First-principles data

indium(III) antimonide (InSb) | PBEsol | unit cell volume: 277.1 Å³ | number of formula units Z: 4
ErPdBi (F-43m) | MS2 | volume of the conventional unit cell (Z = 4): 285.0 Å³
L12 Ni3Fe | MACE-MPA-0 (machine-learned potential) | cell volume (4 atoms): 44.64 Å³
MgAgPdAu (Pmmm) | LDA | conventional cell volume (Z = 1): 62.21 Å³
HoNiPb (Pnma) | PBE | unit cell volume: 253.6 Å³ | number of formula units Z: 4 | volume per atom: 21.13 Å³
Ca2AuO2Cl (R-3m) | PBEsol | unit cell volume (hexagonal axes): 333.8 Å³ | number of atoms in the cell: 18 | volume per atom: 18.54 Å³
BiTeF (P3m1) | HSE06+D3 | unit cell volume: 77.19 Å³ | number of atoms in the cell: 3
CBrN (R3m) | HSE06+D3 | unit cell volume (hexagonal axes, Z = 3): 215.1 Å³ | volume per atom: 23.90 Å³
HfRh3 (Pm-3m) | RPBE | unit cell volume: 62.68 Å³ | number of atoms in the cell: 4
BaCu2P2 (I4/mmm) | PBEsol | volume of the conventional unit cell: 186.2 Å³ | number of atoms in the cell: 10 | volume per atom: 18.62 Å³
Sr2YBiCu2O7 (Ima2) | r2SCAN+U | cell volume V (52 atoms): 720.2 Å³
Ga4BSb5 (I-4m2) | r2SCAN | conventional cell volume (Z = 2): 530.0 Å³
ordered NiGa0.2Al0.8 (P4/mmm) | r2SCAN | cell volume (10 atoms): 117.7 Å³
MgSn2F6 (Fm-3m) | r2SCAN+rVV10 | volume of the unit cell: 458.6 Å³ | number of atoms in the cell: 36
CuAu-ordered In0.5Ga0.5Sb | PBE | unit cell volume (4 atoms): 134.8 Å³ | volume per atom: 33.70 Å³
Cr3Ga (Pm-3n) | PET-OMat-S (machine-learned potential) | cell volume V (8 atoms): 96.68 Å³
InAl8 (I4/mmm) | PBEsol | volume of the unit cell: 310.6 Å³ | number of atoms in the cell: 18 | volume per atom: 17.25 Å³
magnesium peroxide (MgO2) (Cmcm) | PBEsol | cell volume: 122.0 Å³ | number of formula units Z: 4 | volume per atom: 10.17 Å³
GePtO4 (Cmmm) | BEEF-vdW | cell volume: 127.6 Å³ | number of atoms in the cell: 12 | volume per atom: 10.63 Å³
antifluorite sodium telluride | optB88-vdW | conventional cell volume (Z = 4): 386.7 Å³
L21 TiNi2In | r2SCAN | volume of the unit cell (Z = 4): 223.3 Å³
YAgZn2 (Fm-3m) | r2SCAN | unit cell volume (Z = 4): 292.6 Å³ | volume per atom: 18.28 Å³
TaPdAu2 (P2_1/m) | r2SCAN | cell volume V: 134.7 Å³ | number of formula units Z: 2
Bi2W3O10(TeO3)2 (C2/c) | r2SCAN | cell volume (92 atoms): 1281 Å³
Ti3Sb (Pm-3n) | PET-OMAD-S (machine-learned potential) | unit-cell volume: 136.7 Å³ | number of atoms in the cell: 8
Sc2ClF5 (Amm2) | r2SCAN+rVV10 | volume of the unit cell (Z = 4): 605.1 Å³
Ti (Fm-3m) | PET-MAD-S 1.6 (machine-learned potential) | volume of the unit cell: 70.92 Å³ | number of atoms in the cell: 4 | volume per atom: 17.73 Å³
TiCu2Si (P4/mmm) | OFR2 | unit cell volume: 51.44 Å³ | number of atoms in the cell: 4
PaGa3 (P63/mmc) | r2SCAN | unit cell volume: 151.9 Å³ | number of formula units Z: 2 | volume per atom: 18.99 Å³
perovskite KMgF3 (Pm-3m) | PBEsol | volume of the unit cell (5 atoms): 63.26 Å³
ScInZnSe3 (Cmcm) | r2SCAN | unit-cell volume: 596.4 Å³ | number of formula units Z: 4 | volume per atom: 24.85 Å³
CaNiSi2O6 (C2/c) | r2SCANh | cell volume (40 atoms): 433.6 Å³ | volume per atom: 10.84 Å³